Calculated properties

When orthorhombic Ru2Si [Pnma, orthorhombic] is calculated with DFT (r2SCAN), the density of states within about 0.4 eV of the Fermi level is 0.745 states/eV per atom.
When Gd substituting for Y (4-fold site) in Y3Si2 [P4/mbm] (1 in 18) is calculated with PBEsol+SOC, the density of states within about 0.4 eV of the Fermi level is 0.846 states/eV per atom, the net spin moment of the cell is 8.053 μB, the largest spin moment on one atom is 6.903 μB and the largest orbital moment on one atom, in size is 0.028 μB.
We ran hybrid DFT (HSE06) on NbCuAg [P63/mmc] and found that its density of states within about 0.4 eV of the Fermi level is 0.346 states/eV per atom, its shear modulus (Hill average) is 73.98 GPa, its Young's modulus (Hill average) is 191.5 GPa, its highest zone-centre vibration of the computed cell is 231.1 cm⁻¹, its energy of mixing from NbCu2 and NbAg2 in the P6/mmm structure is 23.17 meV/atom and its Poisson's ratio (Hill average) is 0.294.
We ran DFT (LDA) on a neutral iridium vacancy defect (VIr) (9-fold site) in trigonal IrTiSc [P31m, trigonal] (supercell size: 27 atoms) and found that its density of states within about 0.4 eV of the Fermi level is 1.121 states/eV per atom.